First-principles data

With DFT-PBE, we obtain for InGa3As2Sb2 in Pm a unit cell volume of 227.9 Å³ and a number of formula units Z of 1.
Calculations on monoclinic Al1 Ga5 Sb6 in Cm with DFT-PBE yield a unit cell volume (24 atoms) of 721.7 Å³ and a volume per atom of 30.07 Å³.